{"formula": "SrCaZrTiO₆", "sg": "P4/n", "xc": "MACE-MPA-0 (machine-learned potential)", "volume of the conventional unit cell [Å³]": 259.0, "number of atoms in the cell": 20}
{"formula": "RbCl₃", "sg": "P4/mmm", "xc": "r2SCAN+rVV10", "unit-cell volume (Z = 1) [Å³]": 136.8}